Ta2SiSeTe (P3m1) | rev-vdW-DF2 | volume of the conventional unit cell (5 atoms): 108.4 Å³ | volume per atom: 21.68 Å³
HfSn3O8 (hafnium tin oxide) (I-42m) | DFT (PBEsol) | unit cell volume (Z = 2): 271.3 Å³ | volume per atom: 11.31 Å³
FrRb3At4 (Cmmm) | r2SCAN+rVV10 | volume of the conventional unit cell (16 atoms): 880.0 Å³ | volume per atom: 55.00 Å³
Sr2ZrSnO6 (strontium zirconium tin oxide) (Pmm2) | rigid-ion Morse (force field) (remark: doubtful) | volume of the conventional unit cell (10 atoms): 139.5 Å³
RaLa24As23 (radium lanthanum arsenide) (I422) | r2SCAN meta-GGA | cell volume V (Z = 2): 2604 Å³
WIr3Si4 (tungsten iridium silicide) (P21/m) | r2SCAN meta-GGA | cell volume V: 903.0 Å³ | number of formula units Z: 8
Sc-Zr-Al compound ScZr2Al3 (Imma) | PET-OMAD-S (machine-learned potential) | unit cell volume: 450.6 Å³ | number of formula units Z: 4 | volume per atom: 18.78 Å³
Fe-Pt-Pd compound Fe2PtPd (P4/mmm) | PET-OMat-S (machine-learned potential) | cell volume V (4 atoms): 55.58 Å³ | volume per atom: 13.89 Å³